{"formula": "Ti6Co8Be15", "sg": "Fm-3m", "xc": "r²SCAN", "total magnetic moment [μB per formula unit]": 4.78}
{"formula": "SnBrCl", "sg": "Pmc21", "xc": "r2SCAN+rVV10", "total magnetic moment [μB per formula unit]": 0.00}